When NaSrCd2F8 (Pmmm) is calculated with hybrid DFT (HSE06), the calculated band-gap energy is 0.00 eV.